Calculated properties

Task: estimate the r2SCAN meta-GGA result for Sr6In5Sn (Cmmm).
Answer: energy above hull 62 meV/atom, cohesive energy 2.73 eV/atom, states at Fermi level 0.54 per eV per atom, unenhanced Sommerfeld coefficient 15.2 mJ/(mol K²), density 5.06 g/cm³ and formation energy with spin-orbit coupling -0.568 eV/atom

Task: estimate the r2SCAN meta-GGA result for VMo4Ir5 (P4/mmm).
Answer: energy above hull 30 meV/atom, cohesive energy 6.64 eV/atom, states at Fermi level 0.59 per eV per atom, unenhanced Sommerfeld coefficient 14.0 mJ/(mol K²), density 15.96 g/cm³ and formation energy with spin-orbit coupling -0.364 eV/atom